Simulation summary

DFT-r2SCAN predicts that NpB2C (space group R-3m) has a states at the Fermi level per eV per atom of its element (Np 6d) of 0.18, a states at the Fermi level per eV per atom of its element (Np 5f) of 0.90, a states at the Fermi level per eV per atom of its element (B 2p) of 0.061 and a states at the Fermi level per eV per atom of its element (C 2p) of 0.074.

DFT-r2SCAN gives La2MgNi2Al3 (space group Cm) a states at the Fermi level per eV per atom of its element (La 5d) of 1.25, a states at the Fermi level per eV per atom of its element (La 4f) of 0.088, a states at the Fermi level per eV per atom of its element (Ni 3d) of 0.41 and a states at the Fermi level per eV per atom of its element (Al 3p) of 0.56.

DFT-r2SCAN gives PrZn2Al2 (space group I4/mmm) a states at the Fermi level per eV per atom of its element (Pr 5d) of 0.67, a states at the Fermi level per eV per atom of its element (Zn 3d) of 0.011 and a states at the Fermi level per eV per atom of its element (Al 3p) of 0.19.

DFT-r2SCAN gives La6CoPd3 (space group P21/c) a states at the Fermi level per eV per atom of its element (La 5d) of 1.09, a states at the Fermi level per eV per atom of its element (La 4f) of 0.10, a states at the Fermi level per eV per atom of its element (Co 3d) of 0.30 and a states at the Fermi level per eV per atom of its element (Pd 4d) of 0.088.

DFT-r2SCAN predicts that ZnZr4N2S (space group P-6m2) has a states at the Fermi level per eV per atom of its element (Zn 3d) of 0.011, a states at the Fermi level per eV per atom of its element (Zr 4d) of 0.51, a states at the Fermi level per eV per atom of its element (N 2p) of 0.052 and a states at the Fermi level per eV per atom of its element (S 3p) of 0.063.

DFT-r2SCAN gives PrMg12 (space group I4/mmm) a states at the Fermi level per eV per atom of its element (Pr 5d) of 1.16.

DFT-r2SCAN predicts that CaAuGe (space group Imm2) has a states at the Fermi level per eV per atom of its element (Ca 3d) of 0.30, a states at the Fermi level per eV per atom of its element (Au 5d) of 0.038, a states at the Fermi level per eV per atom of its element (Ge 4s) of 0.019 and a states at the Fermi level per eV per atom of its element (Ge 4p) of 0.15.

DFT-r2SCAN gives Sr2RhIrIn4 (space group Amm2) a states at the Fermi level per eV per atom of its element (Sr 4d) of 0.32, a states at the Fermi level per eV per atom of its element (Rh 4d) of 0.46, a states at the Fermi level per eV per atom of its element (Ir 5d) of 0.52, a states at the Fermi level per eV per atom of its element (In 5s) of 0.050 and a states at the Fermi level per eV per atom of its element (In 5p) of 0.45.

DFT-r2SCAN gives Sc6TeSe2S3 (space group C2/m) a states at the Fermi level per eV per atom of its element (Sc 3d) of 0.82, a states at the Fermi level per eV per atom of its element (Te 5s) of 0.004, a states at the Fermi level per eV per atom of its element (Te 5p) of 0.075, a states at the Fermi level per eV per atom of its element (Se 4p) of 0.058 and a states at the Fermi level per eV per atom of its element (S 3p) of 0.028.

r2SCAN+rVV10 gives AgAl2Se4 (space group I-4) a states at the Fermi level per eV per atom of its element (Ag 4d) of 0.47, a states at the Fermi level per eV per atom of its element (Al 3p) of 0.037 and a states at the Fermi level per eV per atom of its element (Se 4p) of 0.74.

DFT-r2SCAN gives GdCo2B2C (space group I4/mmm) a states at the Fermi level per eV per atom of its element (Gd 5d) of 0.19, a states at the Fermi level per eV per atom of its element (Gd 4f) of 0.020, a states at the Fermi level per eV per atom of its element (Co 3d) of 0.82, a states at the Fermi level per eV per atom of its element (B 2p) of 0.080 and a states at the Fermi level per eV per atom of its element (C 2p) of 0.11.

DFT-r2SCAN predicts that HfCu2Au2 (space group R-3m) has a states at the Fermi level per eV per atom of its element (Hf 5d) of 1.12, a states at the Fermi level per eV per atom of its element (Cu 3d) of 0.086 and a states at the Fermi level per eV per atom of its element (Au 5d) of 0.11.

DFT-r2SCAN gives U3NpOs2 (space group Cm) a states at the Fermi level per eV per atom of its element (U 6d) of 0.23, a states at the Fermi level per eV per atom of its element (U 5f) of 1.28, a states at the Fermi level per eV per atom of its element (Np 6d) of 0.19, a states at the Fermi level per eV per atom of its element (Np 5f) of 1.19 and a states at the Fermi level per eV per atom of its element (Os 5d) of 0.32.

DFT-r2SCAN predicts that Ti3AgC (space group Pm-3m) has a states at the Fermi level per eV per atom of its element (Ti 3d) of 0.67, a states at the Fermi level per eV per atom of its element (Ag 4d) of 0.13 and a states at the Fermi level per eV per atom of its element (C 2p) of 0.045.

DFT-r2SCAN predicts that Sc3Ag2Ga4 (space group C2/m) has a states at the Fermi level per eV per atom of its element (Sc 3d) of 1.07, a states at the Fermi level per eV per atom of its element (Ag 4d) of 0.079, a states at the Fermi level per eV per atom of its element (Ga 4s) of 0.029 and a states at the Fermi level per eV per atom of its element (Ga 4p) of 0.22.

DFT-r2SCAN predicts that TiFe4Ga3 (space group Pmmm) has a states at the Fermi level per eV per atom of its element (Ti 3d) of 0.65, a states at the Fermi level per eV per atom of its element (Fe 3d) of 0.54, a states at the Fermi level per eV per atom of its element (Ga 4s) of 0.037 and a states at the Fermi level per eV per atom of its element (Ga 4p) of 0.16.